Calculated properties

LaAg2IrO6 (P21/c) | DFT (r2SCAN) | electrons per atom (filled shells, Ir 5d): 6.0 | band centre from the Fermi level (filled shells, Ir 5d): -5.31 eV | electrons per atom (filled shells, O 2p): 4.8 | band centre from the Fermi level (filled shells, O 2p): -3.29 eV
Ag2GeS3 (Cmc21), S on Ge's site | r2SCAN with HSE06 band edges (remark: further charges may be stable) | transition level above valence band (0/-1): 1.06 eV | transition level below conduction band (0/-1): 0.57 eV | transition level above valence band (-1/-2): 1.58 eV | transition level below conduction band (-1/-2): 0.06 eV